{"formula": "TmCrTeO6", "sg": "P-31c", "xc": "r2SCAN+rVV10", "volume [Å³/atom]": 11.8}